Calculated properties

According to PBEsol, Rb2NaSbO4 (space group I-4) (on the lattice of K2NaSbO4) has a Hill-averaged shear modulus GH of 8.20 GPa, a Young's modulus (Voigt–Reuss–Hill average) of 23.12 GPa, a C11 of 90.40 GPa, a C12 of 37.11 GPa and a C13 of 40.41 GPa.

At the PET-MAD-S 1.6 (machine-learned potential) level, Ti3MoSi2 (space group Fmm2) shows a Hill-averaged shear modulus GH of 96.42 GPa, a Young's modulus (Voigt–Reuss–Hill average) of 236.9 GPa, an isotropic Poisson ratio (VRH) of 0.228, a longitudinal sound speed in the polycrystalline material of 7.099 km/s, a S-wave velocity of the polycrystalline material of 4.212 km/s and an elastic Debye temperature θD of 562.4 K.